Computed values

NaKO [No. 129] by DFT-r2SCAN (remark: without LO-TO splitting) => top zone-centre optical mode 340 cm-1
rocksalt TiC, pressurized to 6 GPa by DFT (LDA) (remark: without LO-TO splitting) => top zone-centre optical mode 574 cm-1
In4P3As [No. 121] by DFT (LDA) (remark: without LO-TO splitting) => top zone-centre optical mode 335 cm-1
B32 GaLi, biaxial ε∥ = -3%, (001) plane by MACE-MPA-0 (machine-learned potential) (remark: without LO-TO splitting) => top zone-centre optical mode 347 cm-1